Q: What does r2SCAN give for ScRhPt2 (P4/mmm) (+1% uniaxial strain along [100])?
A: The lowest optical phonon at the zone centre (negative if imaginary) is 117.2 cm⁻¹.

Task: estimate the PBEsol result for HfTiAu₂ (P4mm).
Answer: lowest optical phonon at the zone centre (negative if imaginary) 100.1 cm⁻¹

Task: estimate the r2SCAN result for In₄AsSb₃ (Amm2) (remark: metallic, and in good metals electrons carry most of the heat; the lattice part leaves out scattering by electrons, so may be too high).
Answer: lowest optical phonon at the zone centre (negative if imaginary) 32.99 cm⁻¹, mean lattice thermal conductivity at 300 K 11.36 W/(m K) and mean lattice thermal conductivity at 300 K with a single isotope of each element 11.40 W/(m K)

Q: What does rVV10 give for CoAsO₄ (C2/m) (+1.2% biaxial strain in the (100) plane)?
A: The lowest optical phonon at the zone centre (negative if imaginary) is 203.3 cm⁻¹.